Calculated properties

r²SCAN+rVV10 shifted to the HSE06 gap gives C9H12N2O4 (#4) a long-wavelength limit of the optical refractive index n∞ of 1.76, an optical permittivity ε_opt of 3.10, a refractive index at a wavelength of 589 nm of 1.82, a birefringence Δn at long wavelengths of 0.109, an optical birefringence at 589 nm of 0.101 and an Abbe number Vd of 16.

r²SCAN+rVV10 shifted to the HSE06 gap predicts that MnCeRbSe3 (#63) has a long-wavelength limit of the optical refractive index n∞ of 2.11, an optical permittivity ε_opt of 4.44, a refractive index at a wavelength of 589 nm of 2.18, a birefringence Δn at long wavelengths of 0.143, an optical birefringence at 589 nm of 0.171 and an Abbe number Vd of 19.

r²SCAN shifted to the HSE06 gap gives Pu3MgRb4O12 (#229) a long-wavelength limit of the optical refractive index n∞ of 2.33, an optical permittivity ε_opt of 5.43, a refractive index at a wavelength of 589 nm of 2.88, a photon energy hν at the 1 per micron onset of direct absorption of 2.27 eV, a calculated absorption edge offset above Eg of 0.24 eV and a photon energy hν at the 10 per micron onset of direct absorption of 2.29 eV.

r²SCAN shifted to the HSE06 gap predicts that PdB2O4 (I-42d) has a long-wavelength limit of the optical refractive index n∞ of 1.94, an optical permittivity ε_opt of 3.74, a refractive index at a wavelength of 589 nm of 1.98, a birefringence Δn at long wavelengths of 0.051, an optical birefringence at 589 nm of 0.063 and an Abbe number Vd of 24.